First-principles data

compound  symmetry  case  functional  result
RbLiS  P4/nmm  electrons  HSE06 with spin–orbit coupling  Seebeck coefficient (1e+18 cm⁻³ doping, 600 K) -445 μV/K; Seebeck coefficient (1e+19 cm⁻³ doping, 600 K) -251 μV/K; Seebeck coefficient (1e+20 cm⁻³ doping, 600 K) -93 μV/K
SnCa$_3$Sr$_3$S$_8$  R$\bar{3}$m, rhombohedral  hole-type charge carriers  r2SCAN with spin–orbit coupling  Seebeck coefficient (1e+18 cm⁻³ doping, 600 K) 686 μV/K; Seebeck coefficient (1e+19 cm⁻³ doping, 600 K) 488 μV/K; Seebeck coefficient (1e+20 cm⁻³ doping, 600 K) 297 μV/K; Seebeck coefficient (1e+21 cm⁻³ doping, 600 K) 138 μV/K